Calculated properties

We ran DFT-PBE on elpasolite K2LiGaF6 [Fm-3m, no. 225] and found that its magnetic moment per formula unit is 0.00 μB.
We ran DFT-r2SCAN on chalcopyrite ZnGeAs2 [I-42d, no. 122] and found that its magnetic moment per formula unit is 0.00 μB.
We ran DFT-PBEsol on Cu2CoSnSe4 [C2, no. 5] and found that its magnetic moment per formula unit is 0.00 μB.
We ran r²SCAN+rVV10 on hexagonal HgO and found that its magnetic moment per formula unit is 0.00 μB.
When TiCo2 [P63/mmc, no. 194] is calculated with DFT-PBEsol, the magnetic moment per formula unit is 0.92 μB.
We ran PBE+U on Ca2FeNiO5 [Ima2, no. 46] (remark: another spin order may be lower) and found that its magnetic moment per formula unit is 6.00 μB.
We ran r²SCAN+rVV10 on Te2SO7 [Pmn21, no. 31] and found that its magnetic moment per formula unit is 0.00 μB.
When NiPt2Cu [Pmmm, no. 47] is calculated with DFT (LDA) (remark: another spin order may be lower), the magnetic moment per formula unit is 1.09 μB.